r2SCAN gives Ba6Pt3Au (P21/m) a unit cell volume of 752.0 Å³, a number of atoms in the cell of 20 and a volume per atom of 37.60 Å³.
PBE gives O3-sodium cobalt oxide (R$\bar{3}$m) a unit-cell volume (hexagonal axes, 12 atoms) of 115.7 Å³.
PET-OMAD-S (machine-learned potential) gives CaWO4 (I41/amd) a volume of the conventional unit cell of 358.3 Å³ and a number of formula units Z of 4.
r2SCAN predicts that W$_{3}$Nb (P4/mmm) has a unit-cell volume of 65.30 Å³, a number of formula units Z of 1 and a volume per atom of 16.32 Å³.
PBEsol predicts that PtNi$_{4}$Fe (Amm2) has a unit cell volume of 136.6 Å³ and a number of atoms in the cell of 12.
SG4 gives CuRuMoW (Pmm2) a conventional cell volume (Z = 1) of 56.00 Å³ and a volume per atom of 14.00 Å³.
rVV10 predicts that Cd$_{5}$Ge$_{3}$O$_{8}$ (Cm) has a volume of the conventional unit cell (32 atoms) of 554.0 Å³ and a volume per atom of 17.31 Å³.
r2SCAN+rVV10 gives SnGeO$_{3}$ (R32) a conventional cell volume (hexagonal axes, 30 atoms) of 368.7 Å³.